DFT results

LAK gives cubic BaLa3Pd intermetallic in Pm-3m, #221 a density of states within about 0.2 eV of the Fermi energy of 2.153 states/eV per atom.

HSE06 gives tetragonal YTiHfIr2 intermetallic in I-4m2, #119 a density of states within about 0.2 eV of the Fermi energy of 0.757 states/eV per atom.

TM predicts that cubic NbCo2Ir intermetallic in Fm-3m, #225 has a density of states within about 0.2 eV of the Fermi energy of 1.558 states/eV per atom, a ⟨vF⟩ of 2.470 10⁵ m/s, a spin polarization near EF of -24.80 % and a maximum local spin moment of 1.559 μB.

WC gives Ti3TaAl2C2 in P3m1 a density of states within about 0.2 eV of the Fermi energy of 0.371 states/eV per atom.

LDA predicts that cubic gold lead antimonide (AuPbSb) in F-43m, #216 (in the AuSnSb lattice) has a density of states within about 0.2 eV of the Fermi energy of 0.295 states/eV per atom and a ⟨vF⟩ of 7.606 10⁵ m/s.

r2SCAN-L gives MoIr3 in P63/mmc (+3% uniaxial strain along [1-100], other dimensions held) a density of states within about 0.2 eV of the Fermi energy of 0.686 states/eV per atom, an energy relative to the unstrained structure of 21.41 meV atom⁻¹ and a tension-positive uniaxial stress of 15.50 GPa.

SCAN predicts that NbWB2 in Amm2 has a density of states within about 0.2 eV of the Fermi energy of 0.348 states/eV per atom and a ⟨vF⟩ of 6.188 10⁵ m/s.

rev-vdW-DF2 predicts that TiAl in P21/m has a density of states within about 0.2 eV of the Fermi energy of 1.010 states/eV per atom.

r2SCAN+rVV10 predicts that rhombohedral YNiGa2 intermetallic in R-3m, #166 (in the YNiSi2 lattice) has a density of states within about 0.2 eV of the Fermi energy of 0.441 states/eV per atom, a ⟨vF⟩ of 5.374 10⁵ m/s, an unscreened plasma energy averaged over polarisation directions of 4.934 eV, an intraband plasma energy for polarisation parallel to the basal plane of 5.640 eV, an unscreened plasma frequency along c of 3.067 eV and a ρ0λ averaged over transport directions of 13.02 10⁻¹⁶ Ω m².

PBEsol gives a thin (110)-oriented layer of Pt8Pd intermetallic (~12 Å slab cut parallel to {100} of the cubic parent structure, with Ni occupying the outermost Pt sites) a density of states within about 0.2 eV of the Fermi energy of 1.625 states/eV per atom, a spin polarization near EF of -38.45 % and a maximum local spin moment of 0.934 μB.

AM05 predicts that Ca2MgPt4Ge3 in P-4m2 has a density of states within about 0.2 eV of the Fermi energy of 0.564 states/eV per atom.

r2SCAN gives the (110) face of tetragonal NbRu5Al4 intermetallic in P4/mmm, #123 (8.6 Å thin film) a density of states within about 0.2 eV of the Fermi energy of 0.742 states/eV per atom.

PBEsol predicts that tetragonal lead germanide (PbGe2) in I4_1/amd, #141 has a density of states within about 0.2 eV of the Fermi energy of 0.189 states/eV per atom, a G_VRH of 23.39 GPa, a Young's modulus E in the Hill approximation of 60.28 GPa, an elastic constant C11 of 80.63 GPa, an elastic constant C12 of 25.26 GPa and an elastic constant C13 of 36.67 GPa.

mBEEF predicts that orthorhombic lead cadmium tin sulfide (PbCd2SnS4) in Pmmm, #47 has a density of states within about 0.2 eV of the Fermi energy of 0.132 states/eV per atom.

r2SCAN predicts that tetragonal Nb5IrGa2 intermetallic in I4/mmm, #139 has a density of states within about 0.2 eV of the Fermi energy of 0.902 states/eV per atom.

r2SCAN gives tetragonal silver zinc lead telluride (Ag2ZnPbTe4) in I-42m, #121 (at 4 gigapascals) a density of states within about 0.2 eV of the Fermi energy of 0.237 states/eV per atom.

SCAN gives Ge2Si2C in R3m (+2.4% biaxial strain in the (0001) plane) a density of states within about 0.2 eV of the Fermi energy of 0.096 states/eV per atom.

PBEsol predicts that tetragonal PdNiInSn intermetallic in P4mm, #99 has a density of states within about 0.2 eV of the Fermi energy of 0.373 states/eV per atom and a ⟨vF⟩ of 6.677 10⁵ m/s.

PBEsol gives orthorhombic aluminum sulfide (Al3S4) in Cmmm, #65 a density of states within about 0.2 eV of the Fermi energy of 0.137 states/eV per atom, a G_VRH of 51.33 GPa, a Young's modulus E in the Hill approximation of 126.0 GPa, a Hill-averaged Poisson ratio of 0.228, a polycrystalline P-wave velocity of 7.131 km/s and a polycrystalline transverse sound velocity of 4.234 km/s.

WC predicts that tetragonal Ru5Au intermetallic in P4/mmm, #123 has a density of states within about 0.2 eV of the Fermi energy of 1.111 states/eV per atom.

HISS predicts that cubic W3Au intermetallic in Pm-3n, #223 (ε_[111] = +1.6%, uniaxial) (remark: doubtful) has a density of states within about 0.2 eV of the Fermi energy of 0.560 states/eV per atom.

r2SCAN-L predicts that NiAg2CuAl4 in P3m1 has a density of states within about 0.2 eV of the Fermi energy of 0.200 states/eV per atom.

optB88-vdW predicts that Cu3Au-type Ir3V (ε_[001] = +1.5%, uniaxial) has a density of states within about 0.2 eV of the Fermi energy of 0.581 states/eV per atom, a ⟨vF⟩ of 4.663 10⁵ m/s, an energy relative to the unstrained structure of 3.810 meV atom⁻¹ and a tension-positive uniaxial stress of 5.853 GPa.

HSEsol gives Zr2Nb2Pd in I4/mmm a density of states within about 0.2 eV of the Fermi energy of 0.796 states/eV per atom.